We ran HSE06, on the structure from r2SCAN on monoclinic K<sub>2</sub>NbO<sub>4</sub>H in Cm, monoclinic and found that its electronic contribution to the relative permittivity at the HSE06 level is 3.42.
We ran r2SCAN on rhombohedral MgCa<sub>2</sub>Li<sub>2</sub>O<sub>4</sub> in R-3m, rhombohedral and found that its ρ is 3.10 g cm⁻³, its formation energy with respect to competing phases is 63 meV per atom and its atomization energy per atom is 4.95 eV per atom.
We ran DD-RSH-CAM with spin-orbit coupling on rhombohedral Ge<sub>2</sub>SeS in R3m, rhombohedral and found that its theoretical E<sub>g</sub>^dir − E<sub>g</sub> (DD-RSH-CAM) is 0.07 eV.
When NaLi5Sb2 in P4/mmm is calculated with r2SCAN, the formation energy from the elements is -0.71 eV per atom.